DFT results

At the r²SCAN level, HfTa<sub>2</sub>C (space group Cmmm, No. 65) shows a density of 14.31 g/cc, an energy above the convex hull of competing phases of 80 meV/atom, a cohesive energy of 7.96 eV atom⁻¹ and a total density of states (TDOS) at E<sub>F</sub> of 0.52 per eV per atom.

At the HSE06 level, C<sub>10</sub>H<sub>16</sub>O<sub>4</sub> (space group P2<sub>1</sub>, No. 4) shows a calculated direct gap E<sub>g</sub>^dir of 6.03 eV and a calculated E<sub>g</sub> (with SOC) of 5.97 eV.

According to r²SCAN, Sr2CoSe4 (space group Pc) has a magnetic moment per atom of 0.0 μ_B/atom.

According to r2SCAN+rVV10, SrAg<sub>2</sub>InSe<sub>4</sub> (space group I-42m, No. 121) has a principal EFG component V<sub>zz</sub> at the In site of -1.18 ×10²¹ V/m², an In quadrupolar asymmetry parameter η<sub>Q</sub> of 0.00, an absolute value of the nuclear quadrupole coupling constant of indium of 22.0 MHz, a highest zero-field quadrupole resonance frequency of the In nuclei of 3.67 MHz, a principal EFG component V<sub>zz</sub> at the Se site of -24.3 ×10²¹ V/m² and a Se quadrupolar asymmetry parameter η<sub>Q</sub> of 0.18.

At the r2SCAN+rVV10 level, Zr<sub>4</sub>PTe<sub>5</sub> (space group C2/m, No. 12) shows a DOS at the Fermi level of 0.31 per eV per atom.

According to PBEsol+U, CaY<sub>2</sub>RhO<sub>6</sub> (space group P2<sub>1</sub>/c, No. 14) (remark: without LO-TO splitting) has a highest phonon wavenumber at q = 0 (without LO–TO splitting) of 654 cm-1.

According to rev-vdW-DF2, Sc<sub>3</sub>Ti<sub>2</sub>GaCo<sub>6</sub> (space group Immm, No. 71) has a magnetic moment per atom of 0.2 μ_B/atom.

According to r2SCAN+rVV10, C<sub>4</sub>H<sub>14</sub>F<sub>5</sub>N<sub>2</sub>Sc (space group Ibam, No. 72) has a B<sub>0</sub> of 34 GPa.

At the DD-RSH-CAM, as a correction to r2SCAN level, LaLuO<sub>3</sub> (100) (space group Pnma, No. 62) shows a surface IP (DD-RSH-CAM) of 7.25 eV and a surface electron affinity χ calculated with DD-RSH-CAM of -0.35 eV.

At the r2SCAN+rVV10 level, 1T-HfTe2 (space group P-3m1) (at 600 K) shows an a-axis lattice thermal conductivity of 3.6 W/m-K, a lattice thermal conductivity κ<sub>l</sub> in the b direction of 3.6 W/m-K and a phonon thermal conductivity parallel to c of 0.64 W/m-K.

At the r²SCAN level, Y6CP2Te3 (space group C2/m) shows a spectral width of the hyperbolic regime of 0.37 eV and an absorptive part ε<sub>2</sub> of the interband dielectric function averaged from 800 to 2500 nm of 0.79.

At the r²SCAN level, ZrTi<sub>2</sub>W (space group P4/mmm, No. 123) shows a 450 nm reflectance of 50 %, a 550 nm reflectance of 56 %, a 633 nm reflectance of 57 % and a 650 nm reflectance of 58 %.